{"formula": "Zn₄BeS₅", "sg": "I-4m2, tetragonal", "case": "S antisite on the Zn site, site 4e at 0 0 0.41", "xc": "r2SCAN with HSE06 band edges", "ZPL (e⁻ capture at q = 0) [eV]": 1.90, "reorganisation energy λ for electron capture by a centre of charge 0 [eV]": 1.35, "mean phonon energy ħω for electron capture at q = 0 [meV]": 30, "lower-bound estimate of the Huang–Rhys parameter S for electron trapping in charge state 0": 44.3, "classical nonradiative multiphonon (NMP) barrier for electron capture in charge state 0 [eV]": 0.06}